Stillinger-Weber (force field) gives Cd$_{3}$ZnSSe$_{2}$Te (Cm) a volume of the unit cell (16 atoms) of 431.7 Å³.